Within r2SCAN, orthorhombic RbCu2PaS4 in #63 is found to have a cell volume V (32 atoms) of 783.0 Å³ and a volume per atom of 24.47 Å³.
cubic RbOs2O6 in #227 was studied in r²SCAN+D3, where its cell volume V equals 1027 Å³ and its number of formula units Z equals 8.
trigonal NbSn3S8 in #164 was studied in rVV10, where its cell volume V equals 278.4 Å³ and its number of atoms in the cell equals 12.
rhombohedral CrWF6 in #148 was studied in r2SCAN (remark: doubtful), where its cell volume V (hexagonal axes, 24 atoms) equals 307.3 Å³ and its volume per atom equals 12.80 Å³.
rhombohedral WMo2C2O2 in #166 was studied in PBEsol, where its cell volume V (hexagonal axes, 42 atoms) equals 473.8 Å³.
Within PBEsol, Pd5Pb in R32 is found to have a cell volume V (hexagonal axes) of 283.9 Å³ and a number of formula units Z of 3.
Within r²SCAN+rVV10, tetragonal CsMnP in #129 is found to have a cell volume V (6 atoms) of 157.9 Å³.
orthorhombic Cu2ZnSnS4 (CZTS) in #26 was studied in PBEsol, where its cell volume V equals 311.8 Å³ and its number of atoms in the cell equals 16.
orthorhombic MnPtPdNi in #47 was studied in vdW-DF-cx, where its cell volume V (4 atoms) equals 53.56 Å³.
hexagonal Lu3ScB8 in #191 was studied in HSE06, where its cell volume V (Z = 1) equals 130.9 Å³ and its volume per atom equals 10.90 Å³.
orthorhombic ordered Sn0.9375Ge0.0625O2 in #69 was studied in B3LYP, where its cell volume V (192 atoms) equals 2337 Å³ and its volume per atom equals 12.17 Å³.
tetragonal ScRh4ZnGa2 in #123 was studied in r2SCAN, where its cell volume V equals 112.2 Å³ and its number of atoms in the cell equals 8.
Within LDA+U, BaSrHf2O6 in P4/mmm is found to have a cell volume V of 136.8 Å³ and a number of formula units Z of 1.
Within CHGNet 0.3.0 (machine-learned potential), rhombohedral ScLaBiFeO6 in #146 is found to have a cell volume V (hexagonal axes, 30 atoms) of 398.1 Å³ and a volume per atom of 13.27 Å³.
rhombohedral Ga2Al2B3As7 in #160 was studied in r2SCAN, where its cell volume V (hexagonal axes) equals 791.8 Å³ and its number of atoms in the cell equals 42.
Within PW91, orthorhombic Na4AgCl5 in #71 is found to have a cell volume V of 454.2 Å³ and a number of formula units Z of 2.
purple plague (AuAl2) in #225 was studied in PET-OMat-S (machine-learned potential), where its cell volume V equals 221.6 Å³ and its number of atoms in the cell equals 12.
orthorhombic PbGe7 in #38 was studied in rev-vdW-DF2, where its cell volume V equals 419.6 Å³, its number of atoms in the cell equals 16 and its volume per atom equals 26.23 Å³.
Within PBE0, Ca2Cu2HfS5 in C2/m is found to have a cell volume V of 391.0 Å³, a number of formula units Z of 2 and a volume per atom of 19.55 Å³.
Within PBEsol+D3, trigonal barium disilicide in #164 is found to have a cell volume V (Z = 1) of 72.37 Å³.
tetragonal MgZr2Au3 in #123 was studied in HISS, where its cell volume V (Z = 1) equals 113.9 Å³.
Within CHGNet 0.3.0 (machine-learned potential), tetragonal SnWO5 in #107 is found to have a cell volume V (14 atoms) of 266.7 Å³.
trigonal NbTi2C3 in #164 was studied in r2SCAN, where its cell volume V equals 63.14 Å³ and its number of formula units Z equals 1.
Within r²SCAN+rVV10, triclinic BeGeW2Te6 in #2 is found to have a cell volume V of 1637 Å³ and a number of atoms in the cell of 60.
Within r²SCAN+D3(BJ), monoclinic SiSSe in #12 is found to have a cell volume V (Z = 4) of 314.9 Å³.
Within r2SCAN, orthorhombic Sr2CdPAs in #36 is found to have a cell volume V of 563.0 Å³ and a number of atoms in the cell of 20.
WMoC in R3m was studied in optB88-vdW, where its cell volume V (hexagonal axes) equals 112.6 Å³, its number of atoms in the cell equals 9 and its volume per atom equals 12.51 Å³.
Within PBE, orthorhombic In3Al2As2Sb3 in #44 is found to have a cell volume V of 621.8 Å³ and a number of formula units Z of 2.
cubic Y3ScRh4Te4 in #215 was studied in HSE06, where its cell volume V (Z = 1) equals 264.7 Å³ and its volume per atom equals 22.06 Å³.
Within optB88-vdW, tetragonal Ca2GaSbO6 in #123 is found to have a cell volume V (Z = 1) of 121.3 Å³.
Within r²SCAN+rVV10, tetragonal NiCu2 in #139 is found to have a cell volume V of 65.72 Å³ and a number of formula units Z of 2.
La3Ag2Al4 in C2/m was studied in SevenNet-l3i5 (machine-learned potential), where its cell volume V equals 449.3 Å³ and its number of atoms in the cell equals 18.